Calculated properties

When the Th-Sc compound ThSc2 (R-3m) is calculated with r²SCAN, the E_f is 0.03 eV/atom. We ran r²SCAN+rVV10 on BaGe (barium monogermanide) (Pnma) and found that its E_f is -0.73 eV/atom. We ran r²SCAN+rVV10 on C13H14N2 (P-1) and found that its E_f is -0.05 eV/atom. We ran HSE06 on AlRuNi2C (P4/mmm) and found that its E_f is -0.28 eV/atom. When Mg2HgZnS4 (magnesium mercury zinc sulfide) (P3m1) is calculated with LDA, the E_f is -1.02 eV/atom. We ran r²SCAN on CsNi14Al8P2 (cesium nickel aluminum phosphide) (P4/mmm) and found that its E_f is -0.57 eV/atom. We ran r²SCAN on ZnIn2SSe3 (P1) and found that its E_f is -0.77 eV/atom. We ran r²SCAN on Zr2GaN (zirconium gallium nitride) (P63/mmc) and found that its E_f is -1.27 eV/atom. We ran optB86b-vdW on BiO(NO3) (bismuthyl nitrate) (Pcca) and found that its E_f is -0.85 eV/atom. We ran PBEsol on CaY2O (calcium yttrium oxide) (R-3m) and found that its E_f is -1.37 eV/atom. When cubic cesium hexabromostannate is calculated with BEEF-vdW, the E_f is -1.32 eV/atom. When Cu2Zn3S4 (copper zinc sulfide) (Cmm2) is calculated with r²SCAN+rVV10, the E_f is -0.59 eV/atom.